Within DFT (r2SCAN), O₁₃Pb₄TeTi₃ (R3m) is found to have an energy above the hull (EAH) of 0.0 meV/atom, an atomization energy per atom of 5.25 eV atom⁻¹, a density ρ of 7.81 g/cc and a formation energy with SOC of -2.114 eV atom⁻¹.

Within DFT (r2SCAN), hexagonal Pt₂Si is found to have an average interband dielectric loss factor ε″ over the 800–2500 nm band of 14.

Li₂MnSe₄Sn (I-4) was studied in PBEsol+U+SOC, where its electron band mass equals 0.30 m0.

Within r²SCAN with HSE06's shift, amorphous B50N30Si14H6 at 2.748 g/cm³ (remark: a learned potential made the glass; this method failed a lab check: refractive index) is found to have a n at 633 nm of 2.850.

Within DFT (r2SCAN), B substituting for N in Ti2InN (P63/mmc) (1 in 8) is found to have a ΔE_sub of 2.26 eV.

B₄Co₁₁Er₃ (P6/mmm) was studied in DFT (r2SCAN), where its density ρ equals 9.50 g/cc.

Within hybrid DFT (HSE06), La₄N₂O₃ (C2/m) is found to have an average volume per atom of 19.2 Å³ per atom.

cubic SrF₂(111) on hexagonal WS₂(0001) was studied in r²SCAN+rVV10 with HSE06 band edges, where its VBO (SrF₂ relative to WS₂) equals -3.63 eV and its CBO (SrF₂ relative to WS₂) equals 3.93 eV.

La2NiTiO6 (R-3) was studied in r²SCAN+U, where its magnetization M equals 0.00 μ_B/atom.

Within DFT (r2SCAN), Ti2CN (P4/mmm) is found to have an upper limit of the phonon spectrum of 735 cm⁻¹, a first moment of the normalized phonon density of states of 424 cm⁻¹, a Debye temperature from the mean phonon frequency of 813 K, a largest phonon band gap of 54 cm⁻¹, a zero-point energy (ZPE) of 78.8 meV/atom and a specific heat at constant volume at 298 K of 0.578 kJ/(kg K).

A (101)-oriented surface of Cr₂O₁₁Te₄ (P2₁) was studied in DFT (r2SCAN), where its surface IP equals 5.10 eV.

Nb₁₁Ti (Immm) (at 8 GPa) was studied in PET-OMat-S (machine-learned potential), where its average volume per atom equals 17.4 Å³ per atom.

tetragonal AgInS₂(103) on tetragonal AgGaS₂(103) was studied in r²SCAN+rVV10 (remark: not checked against measurements), where its VBO (AgInS₂ relative to AgGaS₂) equals 0.03 eV and its CBO (AgInS₂ relative to AgGaS₂) equals -0.76 eV.

Mo2NiAl3 (R-3m) was studied in DFT (r2SCAN), where its average volume per atom equals 13.7 Å³ per atom.

Within DFT (r2SCAN), CoIn₂Zr₆ (P-62m) is found to have a n(Zr 4d) per atom summed over filled states of 3.0, an EF-referenced center of mass of the occupied Zr 4d partial DOS of -1.49 eV, a n(Co 3d) per atom summed over filled states of 7.9, an EF-referenced center of mass of the occupied Co 3d partial DOS of -2.08 eV, a n(In 5s) per atom summed over filled states of 1.2 and an EF-referenced center of mass of the occupied In 5s partial DOS of -5.86 eV.

Dion–Jacobson layered perovskite Ca₂Nb₃O₁₀Rb was studied in DFT (r2SCAN), where its calculated direct band gap equals 2.53 eV.

Within DFT (r2SCAN), a (10-11)-oriented surface of C₄Hf₈N (R-3m) (outermost layer 2 C, subsurface 4 Hf) is found to have a workfunction of 5.34 eV.

AsGaOsPdTe₂ (P2₁/c) was studied in r²SCAN+rVV10, where its density ρ equals 9.48 g/cc and its atomization energy per atom equals 4.31 eV atom⁻¹.

AcLi₂OP (Cmcm) was studied in DFT (r2SCAN), where its calculated direct band gap equals 0.61 eV and its calculated fundamental gap including spin–orbit effects equals 0.63 eV.

Within r²SCAN+rVV10, cubic InSb(111)A deposited on cubic ZrO₂(111) is found to have a separation work of 0.44 J/m² and a minimum interfacial distance of 2.39 Å.

CdLaYAl (F-43m) was studied in MACE-MPA-0 (machine-learned potential), where its longitudinal acoustic velocity (polycrystalline average) equals 3.913 km/s, its speed of sound (shear waves, polycrystal) equals 2.165 km/s and its Debye temperature (elastic) equals 239.2 K.

Ti on Al's site in Ba2Al2O5 (Imma) (site 4a at 0 0 0) was studied in r²SCAN with HSE06 band edges (remark: The perfect crystal gains by a distortion that a defect or a carrier set off in another calculation, so it is probably unstable at 0 K, and these numbers are for the undistorted form; Its formation energy is below zero at every Fermi level, so either the crystal takes up this defect in bulk, or a competing phase that would limit it isn't listed), where its charge-state transition level (1+/0) referenced to the VBM equals 3.30 eV, its charge-state transition level (1+/0) under the CBM equals 0.86 eV and its charge-state transition level (0/1-) referenced to the VBM equals 4.07 eV.

Ba₂PdSn (R3m) was studied in r²SCAN+rVV10, where its imaginary part of the interband dielectric function at 0.5 eV equals 31, its imaginary part of the interband dielectric function at 0.75 eV equals 22, its imaginary part of the interband dielectric function at 1 eV equals 26, its imaginary part of the interband dielectric function at 1.25 eV equals 20, its imaginary part of the interband dielectric function at 1.5 eV equals 16 and its imaginary part of the interband dielectric function at 2 eV equals 7.2.

Within DFT (r2SCAN), Li3CaHf12N16 (Im-3m) is found to have a formation energy of -1.79 eV atom⁻¹.